Calculated properties

## YRhH₃ (Cmcm)
DFT-r2SCAN results
reflectivity at 450 nm: 33 %
reflectivity at 550 nm: 50 %
reflectivity at 633 nm: 57 %
reflectivity at 650 nm: 57 %

## MoNiB (Pnma)
DFT-r2SCAN results
reflectivity at 450 nm: 55 %
reflectivity at 550 nm: 58 %
reflectivity at 633 nm: 57 %
reflectivity at 650 nm: 57 %

## V₃FeRu₂ (P4/mmm)
DFT-r2SCAN results
reflectivity at 450 nm: 63 %
reflectivity at 550 nm: 57 %
reflectivity at 633 nm: 57 %
reflectivity at 650 nm: 57 %

## Mg₂ZrNi (P4mm)
DFT-r2SCAN results
reflectivity at 450 nm: 54 %
reflectivity at 550 nm: 47 %
reflectivity at 633 nm: 48 %
reflectivity at 650 nm: 48 %

## Cu₃GaS₄ (I-42m)
DFT-r2SCAN results
reflectivity at 450 nm: 8 %
reflectivity at 550 nm: 5 %
reflectivity at 633 nm: 16 %
reflectivity at 650 nm: 30 %

## Y5Mg (P4/mmm)
DFT-r2SCAN results
reflectivity at 450 nm: 49 %
reflectivity at 550 nm: 50 %
reflectivity at 633 nm: 50 %
reflectivity at 650 nm: 51 %

## RhAl₅ (Pmma)
DFT-r2SCAN results
reflectivity at 450 nm: 71 %
reflectivity at 550 nm: 70 %
reflectivity at 633 nm: 68 %
reflectivity at 650 nm: 67 %

## AgCu₂TeSe (P2₁/m)
DFT-r2SCAN results
reflectivity at 450 nm: 30 %
reflectivity at 550 nm: 23 %
reflectivity at 633 nm: 13 %
reflectivity at 650 nm: 11 %

## K₂BaHgAs₂ (Pmc2₁)
r2SCAN+rVV10 results
reflectivity at 450 nm: 33 %
reflectivity at 550 nm: 35 %
reflectivity at 633 nm: 38 %
reflectivity at 650 nm: 38 %

## LaPt₂In₂ (I4/mmm)
DFT-r2SCAN results
reflectivity at 450 nm: 45 %
reflectivity at 550 nm: 36 %
reflectivity at 633 nm: 50 %
reflectivity at 650 nm: 52 %

## LaRh₄Sn (F-43m)
DFT-r2SCAN results
reflectivity at 450 nm: 58 %
reflectivity at 550 nm: 66 %
reflectivity at 633 nm: 73 %
reflectivity at 650 nm: 72 %

## Ba₂PdCu₃ (Fmmm)
DFT-r2SCAN results
reflectivity at 450 nm: 48 %
reflectivity at 550 nm: 44 %
reflectivity at 633 nm: 46 %
reflectivity at 650 nm: 46 %

## MgGa₅Al (P4/mmm)
DFT-r2SCAN results
reflectivity at 450 nm: 85 %
reflectivity at 550 nm: 83 %
reflectivity at 633 nm: 82 %
reflectivity at 650 nm: 82 %

## BaAuGe₃ (I4mm)
DFT-r2SCAN results
reflectivity at 450 nm: 56 %
reflectivity at 550 nm: 54 %
reflectivity at 633 nm: 58 %
reflectivity at 650 nm: 59 %

## YRuGa (Pnma)
DFT-r2SCAN results
reflectivity at 450 nm: 51 %
reflectivity at 550 nm: 50 %
reflectivity at 633 nm: 56 %
reflectivity at 650 nm: 57 %

## LaScZn17 (R3m)
DFT-r2SCAN results
reflectivity at 450 nm: 68 %
reflectivity at 550 nm: 65 %
reflectivity at 633 nm: 61 %
reflectivity at 650 nm: 61 %